compound  symmetry  method  calculated band gap volume deformation potential [eV]  calculated dE_g^dir/d ln V [eV]  d ln M/d ln V
PtAuF6  P-1, triclinic  r2SCAN  -0.82  -0.94  0.11